DFT results

At the DFT (LDA) level, Y3As2Bi (P-3m1, #164) (ordered, space group P-3m1, 17% unlike pairs) shows an average DOS within approximately ±0.4 eV of the Fermi level of 0.178 states/eV per atom.

According to GAM, Li substituting for Au (next to 12 Pd) in Pd8Au3 (C2/m, #12) (1 out of 9) has an average DOS within approximately ±0.4 eV of the Fermi level of 1.392 states/eV per atom.

According to SCAN, a neutral Rh-on-Sn antisite in Rh3Sn (P63/mmc) (24-atom cell) has an average DOS within approximately ±0.4 eV of the Fermi level of 0.964 states/eV per atom.

At the MS1 level, Y6Zn3AlGa2 (Immm, #71) shows an average DOS within approximately ±0.4 eV of the Fermi level of 0.589 states/eV per atom.

According to r2SCAN+SOC, a neutral N self-interstitial in SrCa2ZnN (P4/mmm, #123) (supercell size: 30 atoms) has an average DOS within approximately ±0.4 eV of the Fermi level of 0.589 states/eV per atom.

At the hybrid DFT (HSE06) level, Ru2CoNi2Al5 (P4mm, #99) shows an average DOS within approximately ±0.4 eV of the Fermi level of 0.246 states/eV per atom.

At the DFT (r2SCAN) level, ThMn2Si2 (I4/mmm, #139) (parallel magnetic moments) shows an average DOS within approximately ±0.4 eV of the Fermi level of 0.555 states/eV per atom, a DOS spin polarization near E_F of -11.69 % and a maximum local spin moment of 2.398 μB. Measurements on ThMn2Si2 (tetragonal, I4/mmm) find an ordered moment of 1.75 μB (for Mn).

At the optPBE-vdW level, Ag substituting for Bi (next to 6 Cu) in AuCu5Sn4Bi2 (P3m1, #156) (1 out of 6) shows an average DOS within approximately ±0.4 eV of the Fermi level of 0.385 states/eV per atom.